Simulation summary

## Mo6Ta4TiZr [No. 12], under 2.5 GPa pressure
r²SCAN results
distance from Ta to its farthest first-shell neighbor: 2.794 Å
volume strain εV: -1.169 %